* amorphous Ge19Se81: r2SCAN+rVV10 (remark: a learned potential made the glass) S_vib(300 K) 5.02 k_B per atom, E_ZPE 27.1 meV atom⁻¹